First-principles data

At the r2SCAN with HSE06 band edges level, AlGaN2 (0001) covered by Ag3Sn (remark: this method failed its lab check) shows an electron injection barrier of 1.56 eV and a hole injection barrier of 2.62 eV.
At the r2SCAN+rVV10 shifted to the HSE06 gap level, KGdMgTe3 [Cmcm, #63] shows a theoretical E_onset − Eg of 0.20 eV, a direct absorption onset at α = 10 μm⁻¹ of 2.76 eV, a direct absorption coefficient at 589 nm of 0.00 per μm and a η_max of an ideal 0.5 μm thick solar cell (direct transitions only) of 11.2 %.
At the HSE06 level, PtCuAl2 [P-6m2, #187] shows a K0 of 136 GPa.
At the HSE06 level, Zr2Ti2CrN5 [Cm, #8] (parallel spin alignment) shows a largest single-site spin moment (m_max) of 2.284 μ_B.